DFT results

Mg-Rh-Ga compound MgRh<sub>2</sub>Ga in No. 225
functional: r²SCAN
lowest zone-centre optic mode frequency (negative when imaginary): 190.2 1/cm
isotropically averaged linear thermal expansion coefficient (TEC) at 300 K: 10.05 ppm/K
average Grüneisen parameter at 300 K: 1.920
constant-pressure heat capacity at 300 K: 94.00 J/(mol K)
entropy at 298.15 K: 116.64 J/(mol K)

In-Ti-Ag compound InTi<sub>3</sub>Ag<sub>2</sub> in No. 123
functional: PBEsol+DMFT
linear specific heat coefficient γ: 32.484 mJ/(mol K²)